Simulation summary

Ti4Eu3NaO12 [Pm, no. 6]
functional: DFT (r2SCAN)
principal EFG component Vzz at the Na site: -0.91 ×10²¹ V/m²
Na quadrupolar asymmetry parameter ηQ: 0.53
magnitude of e²qQ/h at the Na site: 2.29 MHz
highest nuclear quadrupole resonance frequency of sodium: 1.20 MHz

RbTlCuCl4 [P21/m]
functional: r2SCAN+U+rVV10
4p orbital population per Rb atom (occupied states): 6.0
VBM-referenced center of mass of the occupied Rb 4p partial DOS: -8.97 eV
6s orbital population per Tl atom (occupied states): 1.9
VBM-referenced center of mass of the occupied Tl 6s partial DOS: -2.80 eV
6p orbital population per Tl atom (occupied states): 0.7
3d orbital population per Cu atom (occupied states): 9.3